First-principles data

NbVW$_{2}$ in Fm-3m, no. 225
functional: MACE-MPA-0 (machine-learned potential)
lowest ω$_{opt}$(Γ) (< 0 if imaginary): 152.0 1/cm

CdGa$_{4}$P$_{4}$S in R3m, no. 160
functional: r2SCAN
bulk elastic modulus: 81 GPa